Stillinger-Weber (force field) gives cadmium zinc sulfide (Cd3ZnS4) [P-43m] a cell volume V (8 atoms) of 188.3 Å³ and a volume per atom of 23.54 Å³.
PET-OMat-S+D3(BJ) (machine-learned potential) gives Hg3SeTe2 [P3m1] a cell volume V of 399.4 Å³ and a number of atoms in the cell of 12.
r2SCAN predicts that indium bromide (InBr) [Pm-3m] has a cell volume V of 62.55 Å³ and a number of atoms in the cell of 2.
PBEsol gives the Au-Pb-Bi compound AuPbBi [F-43m] a cell volume V (Z = 4) of 333.6 Å³.
PBEsol predicts that the Pd-Pt-Au compound Pd3Pt5Au4 [P-1] has a cell volume V of 372.5 Å³ and a number of atoms in the cell of 24.
HSE06 gives lanthanum lutetium aluminum oxide (La2LuAlO6) [R-3] a cell volume V (hexagonal axes) of 381.9 Å³ and a number of atoms in the cell of 30.
r2SCAN predicts that lithium manganese carbide (LiMn4C3) [P4/mmm] has a cell volume V (Z = 1) of 88.32 Å³.
r2SCAN gives TbTiTaN4 [Pbca] a cell volume V of 644.6 Å³ and a number of atoms in the cell of 56.
r2SCAN+U predicts that NiMn2O4 [P1] has a cell volume V of 298.2 Å³, a number of formula units Z of 4 and a volume per atom of 10.65 Å³.
r2SCAN gives SmTh3Sn12 [P4/mmm] a cell volume V (16 atoms) of 425.8 Å³.
r2SCAN gives the V-W-Cu compound V3W5Cu2 [Pbcm] a cell volume V (80 atoms) of 1138 Å³.
r2SCAN predicts that Ag3NbS4 [P-43m] has a cell volume V (8 atoms) of 220.8 Å³.
PBE+D3(BJ) predicts that AlB2N3 [P-6m2] has a cell volume V (Z = 2) of 128.2 Å³.
PBEsol predicts that Rb2MgZnF6 [Fm-3m] has a cell volume V of 544.2 Å³ and a number of formula units Z of 4.
r2SCAN gives AgCs2GeCl5 [C2/m] a cell volume V of 1146 Å³ and a number of atoms in the cell of 36.
SevenNet-0+D3(BJ) (machine-learned potential) predicts that tantalum oxide (Ta2O5) [Pbam] (remark: doubtful: it relaxed to a cell whose proportions differ from the given one's by over 8%) has a cell volume V (14 atoms) of 233.5 Å³ and a volume per atom of 16.68 Å³.
PBEsol predicts that cesium rubidium copper hydride (CsRbCu2H4) [F-43m] has a cell volume V of 478.4 Å³ and a number of formula units Z of 4.
r2SCAN gives cesium lead fluoride (Cs2PbF6) [P-3m1] a cell volume V (Z = 1) of 179.0 Å³.
PET-OMAD-S (machine-learned potential) gives VGe2 [Fddd] a cell volume V (24 atoms) of 341.8 Å³ and a volume per atom of 14.24 Å³.
r2SCAN predicts that lanthanum indium silicide (La4InSi3) [Pmm2] has a cell volume V of 221.9 Å³ and a number of atoms in the cell of 8.
r2SCAN predicts that SrH3F5 [Cmce] has a cell volume V of 783.4 Å³ and a number of atoms in the cell of 72.
r2SCAN gives zinc nickel titanium oxide (Zn3NiTi2O9) [P3c1] a cell volume V (30 atoms) of 295.2 Å³.
MACE-MPA-0 (machine-learned potential) gives barium lead zirconium oxide (Ba4PbZr5O15) [Cmmm] a cell volume V (Z = 2) of 766.1 Å³.
LDA gives copper cobalt phosphide (CuCoP) [P4/nmm] a cell volume V of 67.81 Å³ and a number of formula units Z of 2.